Q: What does LDA give for Ni₇Pt (space group P6̄m2, hexagonal) (biaxial ε_∥ = +2.4%, (0001) plane)?
A: The net magnetic moment is 0.6 μB/atom.

Q: What does r2SCAN give for Ni₂Y₂La (space group C2/c, monoclinic)?
A: The interband ε2 (0.5 eV) is 63, the interband ε2 (0.75 eV) is 48, the interband ε2 (1 eV) is 33, the interband ε2 (1.25 eV) is 29, the interband ε2 (1.5 eV) is 25 and the interband ε2 (2 eV) is 20.

Q: What does HSEsol give for VGeAs (space group I4mm, tetragonal)?
A: The volume is 14 Å³/atom.

Q: What does r2SCAN+rVV10 shifted to the HSE06 gap give for C₂₄H₁₆Au₂N₈Pt (space group P1̄, triclinic)?
A: The theoretical onset above band gap is 0.11 eV, the onset of direct absorption at 10 per μm is 3.77 eV, the direct absorption at 589 nm is 0.00 per μm and the efficiency of an ideal solar cell 0.5 μm thick by direct absorption is 6.5 %.

Q: What does G0W0@r2SCAN give for CuSrLi (space group C2/m, monoclinic)?
A: The lifetime of electrons at 2 eV by G0W0 is 3.15 fs, the inelastic mean free path of electrons at 2 eV by G0W0 is 1.2 nm, the inelastic mean free path of electrons at 5 eV by G0W0 is 0.3 nm, the lifetime of holes at 2 eV by G0W0 is 6.2 fs and the inelastic mean free path of holes at 2 eV by G0W0 is 1.3 nm.

Task: estimate the LDA (VWN) result for Tl₂MoNaF₆ (space group Fm3̄m, cubic) (biaxial ε_∥ = +2%, (111) plane).
Answer: largest spin moment on one atom 1.937 μB

Task: estimate the PBEsol result for HgNaPS₄ (space group I4̄, tetragonal).
Answer: lowest optical phonon at the zone centre (negative if imaginary) 10.19 cm⁻¹, mean electronic relative permittivity 4.992, long-wavelength refractive index (mean over directions) 2.234 and birefringence (extraordinary less ordinary index) 0.039

Q: What does r2SCAN+rVV10 give for a neutral vacant W site (next to 6 Se) in tungsten sulfide selenide (space group P6̄m2, hexagonal) (24-atom simulation cell) (remark: doubtful: the moment doesn't fit the electron count, so bands are partly filled on this k-mesh)?
A: The net spin moment of the cell is 0.928 μB and the largest spin moment on one atom is 0.081 μB.

Task: estimate the r2SCAN result for Sr3In2Al2 (space group C2/m).
Answer: unscreened plasma energy of free electrons 2.81 eV, least unscreened plasma energy over polarisations 1.42 eV, lowest plasmon 10.47 eV, plasmonic quality −ε1/ε2 at 633 nm 0.12, sunlight absorbed by an opaque piece 46 % and daylight through a 10 nm film 31 %

Task: estimate the MACE-MPA-0 (machine-learned potential) result for K2MnCl4Br2 (space group I4/mmm).
Answer: volume 29 Å³/atom

Q: What does r2SCAN give for Ir₅CoFe₂ (space group I4/mmm, tetragonal)?
A: The sizes of spin moments (with spin-orbit coupling, Fe) is 3.13 μB and the sizes of spin moments (with spin-orbit coupling, Co) is 2.02 μB.

Q: What does r2SCAN+U give for LuCu6Ta7O22 (space group C2)?
A: The formation energy is -2.5 eV/atom.